| crystal | space group | theory | calculated minimum direct band gap [eV] |
|---|---|---|---|
| Al2 Ca1 Te4 | P4/nbm | WC | 1.221 |